1. VFeCoGa (P4222): PBEsol+DMFT electronic specific-heat coefficient γ 19.408 mJ/(mol K²)
2. Co-Pd compound Co4Pd (R-3m): PBEsol+DMFT electronic specific-heat coefficient γ 76.50 mJ/(mol K²)